First-principles data

Task: estimate the r2SCAN+rVV10 result for SrSnO3 (R-3).
Answer: net magnetic moment per formula unit 0.00 μB